First-principles data

Within r2SCAN+rVV10, a film of HfS2(0001) (P-3m1) on GaF3(0001) (R-3c) is found to have a work of interfacial separation of 0.0939 J/m², a minimum atom–atom distance between film and substrate of 2.95 angstrom and an interface dipole potential of 0.00549 eV.
Within r2SCAN+rVV10, a film of VB2(10-12) (P6/mmm) on TiB2(10-12) (P6/mmm), fit 4 is found to have a work of interfacial separation of 7.65 J/m², a minimum atom–atom distance between film and substrate of 1.75 angstrom and a contact potential difference Φ(VB2) − Φ(TiB2) of 1.63 eV.
Fm-3m Pd(111) on P42/mnm SnO2(110), fit 3 was studied in r2SCAN+rVV10 (remark: this method failed a lab check: work of separation), where its work of interfacial separation equals 1.68 J/m².
Within r2SCAN+rVV10, a film of Li2S(110) (Fm-3m) on Sr2Ta2O7(010) (Cmcm) is found to have a work of interfacial separation of 1.06 J/m², a minimum atom–atom distance between film and substrate of 2.06 angstrom and an interface dipole potential of 1.41 eV.